{"formula": "Sn2S3Se", "sg": "P-1", "xc": "PET-MAD-S 1.6+D3(BJ) (machine-learned potential)", "atomic volume [Å^3/atom]": 23.9}